{"compound": "Mo5GeSi4", "space_group": "P4/mmm", "method": "PET-MAD-S 1.6 (machine-learned potential)", "lowest Γ-point phonon frequency excluding acoustic modes (imaginary reported as negative) [cm⁻¹]": 78.88}